Simulation summary

| Compound | Space group | Method | Remark | Result |
|---|---|---|---|---|
| Ni2CdZnO4 | Cm | DFT-PBE | not the ground state | total magnetic moment 4.00 μB per formula unit |
| YTiInAl intermetallic | No. 99 | DFT-PBEsol | not the ground state | total magnetization per formula unit 0.74 Bohr magnetons |
| hafnium molybdenum oxide (HfMoO5) | No. 2 | r²SCAN+rVV10 | - | total moment μ_tot 0.00 μB per formula unit |
| NiSi3P4 | I-42m | DFT-r2SCAN | - | total spin moment 0.00 μB per formula unit |
| MgNiPb2 intermetallic | No. 63 | DFT-r2SCAN | - | magnetic moment per formula unit 0.00 μB |
| CaB4 | P4/mbm | DFT (LDA) | - | total spin moment 0.00 μB per formula unit |
| copper indium titanium telluride (CuInTiTe3) | No. 11 | DFT-r2SCAN | - | magnetic moment per formula unit 0.00 μB |
| gadolinium rhodium silicide (GdRh2Si2) | No. 139 | revPBE | in its own antiferromagnetic order | total magnetization per formula unit 0.00 Bohr magnetons |